Computed values

1. M-yttrium niobate, H interstitial (H$_{\mathrm{i}}$): DFT-HSE06 (remark: further charges may be stable) (+/-) transition level above the valence band 4.08 eV, (+/-) transition level below the conduction band 1.16 eV
2. BABF in P$\bar{6}$2c, Eu incorporated on the Ba sublattice (Eu$_{\mathrm{Ba}}$): DFT-HSE06 (+/0) donor level above the valence band 2.62 eV, (+/0) donor level below the conduction band 5.69 eV, (0/2-) transition level above the valence band 8.03 eV, (0/2-) transition level below the conduction band 0.27 eV
3. Li4Ta3NbO12 in R3, N on O's site, site 9b at 0.05 0.34 0.61: DD-RSH-CAM (3+/2+) triple donor level above the valence band 2.54 eV, (3+/2+) triple donor level below the conduction band 3.80 eV
4. Ba$_3$MoO$_6$ in C2/m, vacancy on the O sublattice (V$_{\mathrm{O}}$): DFT-HSE06 (remark: further charges may be stable; The perfect crystal gains by a distortion that a defect or a carrier set off in another calculation, so it is probably unstable at 0 K, and these numbers are for the undistorted form) (2+/+) double donor level above the valence band 2.93 eV, (2+/+) double donor level below the conduction band 0.38 eV